Computed values

* Sr4Sb6O19 in I23: r2SCAN (remark: signs depend on the cell's orientation) piezoelectric stress coefficient (e14) -0.30 C/m²
* PtSr8Si2O14 in No. 5: r2SCAN (remark: signs depend on the cell's orientation) piezoelectric stress coefficient (e14) 0.76 C/m², piezoelectric stress coefficient (e16) 0.17 C/m², piezoelectric stress coefficient (e21) 0.09 C/m², piezoelectric stress coefficient (e22) -0.25 C/m², piezoelectric stress coefficient (e23) 0.78 C/m², piezoelectric stress coefficient (e25) 0.50 C/m²
* MgZnSe2 in P-4m2: r2SCAN+rVV10 and r2SCAN (remark: signs depend on the cell's orientation) piezoelectric stress coefficient (e15) -0.17 C/m², piezoelectric stress coefficient (e31) -0.13 C/m²
* C3H4KN7O in No. 4: r2SCAN+rVV10 and r2SCAN (remark: signs depend on the cell's orientation) piezoelectric stress coefficient (e14) 0.06 C/m², piezoelectric stress coefficient (e16) 0.04 C/m², piezoelectric stress coefficient (e21) 0.07 C/m², piezoelectric stress coefficient (e22) 0.06 C/m², piezoelectric stress coefficient (e23) 0.35 C/m², piezoelectric stress coefficient (e25) 0.11 C/m²
* CrSrSeO6 in No. 5: r2SCAN and HSE06 (remark: signs depend on the cell's orientation) piezoelectric stress coefficient (e14) 0.10 C/m², piezoelectric stress coefficient (e16) 0.58 C/m², piezoelectric stress coefficient (e21) 0.15 C/m², piezoelectric stress coefficient (e22) 0.32 C/m², piezoelectric stress coefficient (e23) 0.15 C/m², piezoelectric stress coefficient (e25) -0.06 C/m²
* Al2Ag2SeS3 in No. 5: r2SCAN (remark: signs depend on the cell's orientation) piezoelectric stress coefficient (e34) -0.21 C/m², piezoelectric stress coefficient (e36) -0.19 C/m²
* Bi4Cu3La3 in No. 220: r2SCAN+rVV10 and r2SCAN (remark: signs depend on the cell's orientation) piezoelectric stress coefficient (e14) -0.34 C/m²
* MgCu2SiTeSe3 in No. 8: r2SCAN (remark: signs depend on the cell's orientation) piezoelectric stress coefficient (e31) 0.08 C/m², piezoelectric stress coefficient (e32) -0.15 C/m², piezoelectric stress coefficient (e33) 0.08 C/m², piezoelectric stress coefficient (e35) -0.04 C/m²
* MoTiZrO6 in No. 7: r2SCAN+U and HSE06 (remark: signs depend on the cell's orientation) piezoelectric stress coefficient (e31) 0.01 C/m², piezoelectric stress coefficient (e32) -0.01 C/m², piezoelectric stress coefficient (e33) 0.10 C/m², piezoelectric stress coefficient (e35) -0.15 C/m²
* Zn(N3)2 (zinc azide) in No. 5: r2SCAN (remark: signs depend on the cell's orientation) piezoelectric stress coefficient (e14) 0.21 C/m², piezoelectric stress coefficient (e16) -0.09 C/m², piezoelectric stress coefficient (e21) -0.07 C/m², piezoelectric stress coefficient (e22) -0.26 C/m², piezoelectric stress coefficient (e23) 0.23 C/m², piezoelectric stress coefficient (e25) 0.10 C/m²
* AlAg2SbS4 in No. 1: r2SCAN (remark: signs depend on the cell's orientation) piezoelectric stress coefficient (e11) -0.46 C/m², piezoelectric stress coefficient (e12) -0.26 C/m², piezoelectric stress coefficient (e13) -0.31 C/m², piezoelectric stress coefficient (e14) 0.18 C/m², piezoelectric stress coefficient (e15) 0.01 C/m², piezoelectric stress coefficient (e16) -0.16 C/m²
* NiMnO3H in No. 36: r2SCAN+U and HSE06 (remark: signs depend on the cell's orientation) piezoelectric stress coefficient (e15) 0.04 C/m², piezoelectric stress coefficient (e24) 0.06 C/m², piezoelectric stress coefficient (e31) 0.06 C/m², piezoelectric stress coefficient (e32) 0.24 C/m², piezoelectric stress coefficient (e33) -0.45 C/m²
* TeSe3O in P1: r2SCAN+rVV10 and r2SCAN (remark: signs depend on the cell's orientation) piezoelectric stress coefficient (e11) 1.28 C/m², piezoelectric stress coefficient (e12) 0.34 C/m², piezoelectric stress coefficient (e13) 0.05 C/m², piezoelectric stress coefficient (e14) -0.08 C/m², piezoelectric stress coefficient (e15) 0.04 C/m², piezoelectric stress coefficient (e16) 0.01 C/m²
* Ag3F4 in No. 122: r2SCAN and HSE06 (remark: signs depend on the cell's orientation) piezoelectric stress coefficient (e14) 0.08 C/m², piezoelectric stress coefficient (e36) 0.14 C/m²
* Zn3InGaO6 in R3m: r2SCAN (remark: signs depend on the cell's orientation) piezoelectric stress coefficient (e15) -0.10 C/m², piezoelectric stress coefficient (e22) 0.09 C/m², piezoelectric stress coefficient (e31) -0.07 C/m², piezoelectric stress coefficient (e33) 0.37 C/m²
* AuAgBaGeS4 in No. 5: r2SCAN+rVV10 and r2SCAN (remark: signs depend on the cell's orientation) piezoelectric stress coefficient (e34) 0.06 C/m², piezoelectric stress coefficient (e36) 0.14 C/m²
* CaSiTeO6 in No. 149: r2SCAN (remark: signs depend on the cell's orientation) piezoelectric stress coefficient (e14) -0.13 C/m², piezoelectric stress coefficient (e22) -0.20 C/m²
* NbHfCrO6 in No. 102: r2SCAN+U and HSE06 (remark: signs depend on the cell's orientation) piezoelectric stress coefficient (e15) -0.25 C/m², piezoelectric stress coefficient (e31) -0.38 C/m², piezoelectric stress coefficient (e33) -0.24 C/m²
* Ga2InSb3 in No. 9: r2SCAN+rVV10 and r2SCAN (remark: signs depend on the cell's orientation) piezoelectric stress coefficient (e11) -0.16 C/m², piezoelectric stress coefficient (e12) 0.17 C/m², piezoelectric stress coefficient (e13) 0.00 C/m², piezoelectric stress coefficient (e15) -0.12 C/m², piezoelectric stress coefficient (e24) -0.11 C/m², piezoelectric stress coefficient (e26) 0.16 C/m²
* betaII-lithium iron silicate: r2SCAN+U and HSE06 (remark: signs depend on the cell's orientation) piezoelectric stress coefficient (e15) -0.24 C/m², piezoelectric stress coefficient (e24) -0.30 C/m², piezoelectric stress coefficient (e31) -0.52 C/m², piezoelectric stress coefficient (e32) -0.47 C/m², piezoelectric stress coefficient (e33) 1.11 C/m²
* Al4Gd4O11 in No. 6: r2SCAN and PBEsol (remark: signs depend on the cell's orientation) piezoelectric stress coefficient (e11) 0.25 C/m², piezoelectric stress coefficient (e12) 0.23 C/m², piezoelectric stress coefficient (e13) 0.30 C/m², piezoelectric stress coefficient (e15) 0.35 C/m², piezoelectric stress coefficient (e24) 0.27 C/m², piezoelectric stress coefficient (e26) -0.34 C/m²
* Sr2YCu2FeO7 in Ima2: r2SCAN+U and HSE06 (remark: signs depend on the cell's orientation) piezoelectric stress coefficient (e15) 0.16 C/m², piezoelectric stress coefficient (e24) 0.01 C/m², piezoelectric stress coefficient (e31) 0.23 C/m², piezoelectric stress coefficient (e32) -0.12 C/m², piezoelectric stress coefficient (e33) -0.60 C/m²
* Ca3La3B5O15 in No. 186: r2SCAN (remark: signs depend on the cell's orientation) piezoelectric stress coefficient (e15) 0.05 C/m², piezoelectric stress coefficient (e31) 0.08 C/m², piezoelectric stress coefficient (e33) -0.02 C/m²
* Ga3InN4 in No. 156: r2SCAN (remark: signs depend on the cell's orientation) piezoelectric stress coefficient (e15) -0.39 C/m², piezoelectric stress coefficient (e22) 0.24 C/m², piezoelectric stress coefficient (e31) -0.38 C/m², piezoelectric stress coefficient (e33) 0.74 C/m²
* Ga(IO3)3 (gallium iodate) in No. 173: r2SCAN (remark: signs depend on the cell's orientation) piezoelectric stress coefficient (e14) -0.03 C/m², piezoelectric stress coefficient (e15) 0.92 C/m², piezoelectric stress coefficient (e31) 0.82 C/m², piezoelectric stress coefficient (e33) 1.21 C/m²
* GdFe3(BO3)4 in R32: r2SCAN+U and HSE06 (remark: signs depend on the cell's orientation) piezoelectric stress coefficient (e11) 0.94 C/m², piezoelectric stress coefficient (e14) -0.35 C/m²
* VNb4O12 in No. 1: r2SCAN+U and HSE06 (remark: signs depend on the cell's orientation) piezoelectric stress coefficient (e21) -1.54 C/m², piezoelectric stress coefficient (e22) -2.63 C/m², piezoelectric stress coefficient (e23) 0.53 C/m², piezoelectric stress coefficient (e24) -0.05 C/m², piezoelectric stress coefficient (e25) 0.16 C/m², piezoelectric stress coefficient (e26) -0.04 C/m²
* FeGa2P3O12 in No. 5: r2SCAN+U and HSE06 (remark: signs depend on the cell's orientation) piezoelectric stress coefficient (e14) 0.10 C/m², piezoelectric stress coefficient (e16) -0.17 C/m², piezoelectric stress coefficient (e21) -0.17 C/m², piezoelectric stress coefficient (e22) 0.25 C/m², piezoelectric stress coefficient (e23) -0.01 C/m², piezoelectric stress coefficient (e25) -0.04 C/m²
* half-Heusler BiNiGd: r2SCAN and HSE06 (remark: signs depend on the cell's orientation) piezoelectric stress coefficient (e14) 0.19 C/m²
* TlSbP2S6 in No. 4: r2SCAN+rVV10 and r2SCAN (remark: signs depend on the cell's orientation) piezoelectric stress coefficient (e14) 0.12 C/m², piezoelectric stress coefficient (e16) -0.24 C/m², piezoelectric stress coefficient (e21) -0.34 C/m², piezoelectric stress coefficient (e22) -0.32 C/m², piezoelectric stress coefficient (e23) -0.15 C/m², piezoelectric stress coefficient (e25) 0.05 C/m²
* SnAu2S3 in No. 36: r2SCAN+rVV10 and r2SCAN (remark: signs depend on the cell's orientation) piezoelectric stress coefficient (e15) -0.03 C/m², piezoelectric stress coefficient (e24) -0.08 C/m², piezoelectric stress coefficient (e31) 0.01 C/m², piezoelectric stress coefficient (e32) -0.08 C/m², piezoelectric stress coefficient (e33) 0.15 C/m²
* Sr-åkermanite (Sr2MgSi2O7) in P-421m: r2SCAN (remark: signs depend on the cell's orientation) piezoelectric stress coefficient (e14) 0.05 C/m², piezoelectric stress coefficient (e36) -0.15 C/m²